Simulation summary

Formula	Symmetry	Case	Theory	Remark	Result
Sr2LaSbO6	Fm-3m	-	r2SCAN+SOC	-	ΔSO 0.018 eV; spin splitting ΔEVB 0.00 meV; VB spin-splitting coefficient α 0.00 eV Å; spin-orbit-induced spin splitting in the conduction band 0.00 meV; spin-splitting parameter α of the conduction band 0.00 eV Å
Mg3ReH7	#194	-	DFT-r2SCAN	-	bulk modulus B0 68 GPa
Pd2PtTe2	#72	-	DFT-r2SCAN	-	Pd 4d partial density of states at the Fermi level per eV per Pd atom 0.48; Pt 5d partial density of states at the Fermi level per eV per Pt atom 0.64; Te 5s partial density of states at the Fermi level per eV per Te atom 0.068; Te 5p partial density of states at the Fermi level per eV per Te atom 0.66
FeMo2S4	C2/c	(001) surface, ending in half a plane of Fe over S	DFT-r2SCAN	-	specific surface energy 0.68 J m-2
BiMn2InO6	R3	-	r2SCAN+U	-	E_f -1.78 eV atom⁻¹
Mg2AuSn	P4/mmm	-	DFT-r2SCAN	metallic, and in good metals electrons carry most of the heat	electronic thermal conductivity from the Wiedemann–Franz law at 300 K 82 W/mK; bulk-to-shear modulus ratio 4.43; speed of sound (longitudinal) 3.30 km/s; transverse sound velocity 1.38 km/s; average sound speed v_avg 1.56 km/s; T_Debye 169 K; minimal lattice thermal conductivity (k_min) 0.45 W/mK
Pd8AlSi2	#12	-	DFT-r2SCAN	-	volume-normalised absorption cross-section of a small spherical particle in water over 400–700 nm 19 μm²/μm³; volume-normalised absorption cross-section of a small spherical particle in water over 700–1350 nm 6.5 μm²/μm³
K2Na2HgSb2	R-3m	-	DFT-HSE06	-	calculated band gap 1.40 eV
CoSiN2	#194	at the lattice parameters of CoCN2	DFT-HSE06	-	lowest zone-center optical phonon frequency (negative if imaginary) -252.0 cm-1
Rb4CaMn3F12	Im-3m	-	r2SCAN+U	-	electron band mass 0.50 mₑ
Ba7Hf(BO3)6	#148	-	DFT-r2SCAN	-	shortest B–O bond length 1.37 Å; shortest Hf–O bond length 2.08 Å; shortest Ba–O bond length 2.61 Å
U2Fe3Si5	#72	-	DFT-r2SCAN	-	C11 257 GPa; C12 87.0 GPa; C13 78.7 GPa; C22 233 GPa; C23 56.7 GPa; C33 226 GPa
Hf5Te4	#87	P_Te, on 1 of 12 sublattice sites	DFT-HSE06	-	substitution energy E_sub -0.45 eV
Ca2Ni7ZnAs3	#119	-	DFT-r2SCAN	-	number of electrons in occupied 4p states per As atom 4.2; band center ε_4p − EF of occupied As states -4.03 eV
AgPd2S3	#164	temp. 600 K	DFT-r2SCAN	-	median mean free path of heat carriers 3.1 nm; κ-weighted median phonon speed 1.7 km/s; τ_median of heat-conducting phonons 2.0 ps
MgSc2Sn2	#127	at the lattice parameters of MgSc2Ge2	DFT-PBEsol	-	calculated band gap 0.00 eV